Computed values

crystal	symmetry	case	theory	remark	E − E(P2/m ordering) [meV per atom]
Cd2HfZrN4	Imma	ordered, space group Imma, 46% unlike pairs	HISS+SOC	doubtful: it includes the strain energy of another functional's geometry	5.960